Computed values

IrSbTe in #198
functional: r2SCAN
cell volume per atom: 22.3 Å^3/atom